Sn$_3$PbTe$_4$ (space group No. 65), Bi$_{\mathrm{Sn}}$ (site 1 of 2), 1 in 12 / mBEEF (remark: doubtful: it includes the strain energy of another functional's geometry) / substitution energy E$_{sub}$ 0.7 eV
theta-MnN (space group No. 139), Sb$_{\mathrm{Mn}}$, 1 in 16 / r²SCAN-L (remark: doubtful: it includes the strain energy of another functional's geometry) / substitution energy E$_{sub}$ 4.3 eV
Cu$_3$NiO$_6$ (space group No. 65), Cl$_{\mathrm{O}}$ (4-fold site), 1 in 18 / r2SCAN / substitution energy E$_{sub}$ 1.0 eV
MgNaSb (space group No. 129), Si$_{\mathrm{Sb}}$, 1 in 16 / r2SCAN / substitution energy E$_{sub}$ 2.3 eV